formula; space group; case; theory; result
monoclinic HgZnS2; Cm; -; r2SCAN with HSE06 band edges; "p-type doping limit above the VBM -0.01 eV; n-type doping limit below the CBM -0.22 eV"
ZrPt2S2Te4; P3m1; at 1 GPa; r2SCAN; density of states within about 0.2 eV of the Fermi energy 0.387 states/eV per atom
triclinic RuP3; P-1; Ge_P defect, site 2i at 0.33 0.08 0.32, in the growth that favours it most; r2SCAN with HSE06 band edges; "formation energy in the 0 charge state with the Fermi level at the valence band maximum 1.50 eV; formation energy in the -1 charge state with the Fermi level at the valence band maximum 1.53 eV"
trigonal CsSnIO6; P312; -; r2SCAN shifted to the HSE06 gap; "refractive index n (λ → ∞) 1.71; optical dielectric constant 2.93; real part of the complex refractive index at 589 nm 1.74; Δn(λ → ∞) 0.040; double refraction for 589 nm light 0.043; νd 40"